Computed values

crystal & symmetry & theory & result \\
\hline
Ir3 Mg13(32-51) & R-3c & DFT-r2SCAN & surface energy 1.07 J/m² \\
Ca1 O7 V5 & P21/c & r2SCAN+U & bulk modulus 179 GPa \\